DFT results

Crystal  Symmetry  System  Theory  Remark  Result  experiment
monoclinic Ga1 In6 Mg2  C2/m  -  r²SCAN  -  ε2 at 0.5 eV excluding the intraband (Drude) term 187; ε2 at 0.75 eV excluding the intraband (Drude) term 103; ε2 at 1 eV excluding the intraband (Drude) term 66; ε2 at 1.25 eV excluding the intraband (Drude) term 48; ε2 at 1.5 eV excluding the intraband (Drude) term 35; ε2 at 2 eV excluding the intraband (Drude) term 19  -
rhombohedral Cd1 Fr2 Rb2 Sb2  R3̄m  -  r2SCAN+rVV10  -  E_above_hull 10 meV/atom; density 4.36 g/cc; energy of formation including the spin-orbit interaction -0.516 eV/atom  -
hexagonal Cs1 Mo3 S3  P6₃/m  (0001)-oriented surface, 8.8 Å thick film  HSE  -  CBM depth below vacuum 3.92 eV  -
monoclinic Pb3 Se1 Te3 Zn1  Pm  -  DFT-LDA  -  E_form -0.26 eV/atom  -
tetragonal H7 La1 Mg2  P4₁2₁2  -  r²SCAN  -  frequency of the strongest IR mode 694 cm⁻¹; IR intensity of the most intense mode 4466 km/mol; summed IR intensity ΣI_IR 25654 km/mol; highest polar longitudinal optical phonon frequency 1324 cm⁻¹  -
tetragonal Mo1 Ru2 W1  I4/mmm  -  vdW-DF-cx  -  E_form 0.06 eV/atom  -
ZrTiO4  P21212  -  r²SCAN  -  E_above_hull 56 meV/atom; cohesive energy Ec 7.10 eV/atom; density 4.95 g/cc  ZrTiO4 (orthorhombic, Pbcn): density 5.15 g/cm³ (theoretical density from unit cell)
tetragonal Hg1 Te2 Zn1  I4̄2d  -  phonons at Γ and the response to a field (r2SCAN)  -  DC dielectric constant specified in the AMSET settings 16.4; effective POP energy 14 meV  -
monoclinic Bi2 Na3 S6 Y1  C2/m  -  r²SCAN  -  Y 4d orbital occupancy per atom 1.7; Bi 6s orbital occupancy per atom 2.0; occupied Bi 6s band center relative to the valence band maximum -9.62 eV; Bi 6p orbital occupancy per atom 2.1; S 3p orbital occupancy per atom 4.9; occupied S 3p band center relative to the valence band maximum -1.92 eV  -
orthorhombic Sc2 Se4 Sr1  Pnma  (100)-oriented surface, Sr-terminated, with Se beneath, from the bulk band edges  r2SCAN+rVV10  -  valence band maximum below the vacuum level 4.55 eV  -
YOI on HfNI  -  -  r2SCAN+rVV10 with HSE06 band edges  this method failed a lab check: barrier for holes  VBO (HfNI relative to YOI) 1.64 eV  -
monoclinic As1 Ga2 Sb1  Cm  -  GGA-PBEsol  -  softest optical mode frequency at q = 0 (negative if unstable) 45.25 cm⁻¹  -
amorphous 69.9ZnO–7.5Al₂O₃–14SiO₂–8.6SnO₂ (mol%)  -  -  r2SCAN+rVV10  a learned potential made the glass  harmonic heat capacity at 100 K 0.233 kJ/(kg K); harmonic heat capacity at 150 K 0.336 kJ/(kg K); harmonic heat capacity at 200 K 0.417 kJ/(kg K); harmonic heat capacity at 250 K 0.479 kJ/(kg K); harmonic heat capacity at room temperature 0.526 kJ/(kg K); harmonic heat capacity at 400 K 0.588 kJ/(kg K)  -
orthorhombic Mg1 O6 Pt3  Cmmm  -  r²SCAN  -  average Mg Bader charge 1.77 e; average Pt Bader charge 1.39 e; average O Bader charge -0.99 e  -
Cs3(B12H12)Br  R-3m  -  r²SCAN  -  298 K rms displacement ⟨u_c²⟩^(1/2) of bromine atoms 0.172 Å; rms thermal displacement of Br atoms normal to the c axis at 298 K 0.158 Å  -
tetragonal O7 Sr3 Ta2  I4/mmm  -  HSEsol  -  density of states within about 0.4 eV of the Fermi energy 0.187 states/eV per atom  -
orthorhombic B2 C1 La1  Pbam  -  r²SCAN  -  E_form -0.47 eV/atom  -
tetragonal Ga2 Si1 Te1  I4̄2d  -  HSE  -  calculated Eg (direct) 1.55 eV; calculated band-gap energy (incl. SOC) 1.26 eV; calculated minimum vertical band gap in the presence of SOC 1.39 eV  -
crystalline Zr gate on a-HfO₂, with 2 O/nm² at the interface  -  -  r2SCAN with HSE06 band edges  a learned potential made the glass; doubtful  hole injection barrier 4.318 eV  -
hexagonal Ir1 Ni1 Zr1  P6₃/mmc  (213̄0)-oriented surface, spin-unpolarized  r²SCAN  -  electron work function 3.94 eV  -
tetragonal Ni12 Sc1 Sn3  P4/mmm  -  r²SCAN  -  Sn 5p orbital occupancy per atom 3.0; occupied Sn 5p band center relative to the Fermi level -4.57 eV  -
amorphous Zn66Ga17Ge17 oxide  -  -  r2SCAN+rVV10  a learned potential made the glass  density 5.33 g/cc  -
Sn2PSe  R-3m  -  r²SCAN  -  resistivity–mean free path product along the worst axis 13.7 ×10⁻¹⁶ Ω m²  -
monoclinic In1 Nb1 O8 P2  C2/m  -  r²SCAN  -  valence-band separation Ev1 − Ev2 0.99 eV  -